{"compound": "Sr2TeS", "space_group": "P6_3/mmc", "method": "r2SCAN+rVV10", "distance to the next valence band [eV]": 0.00}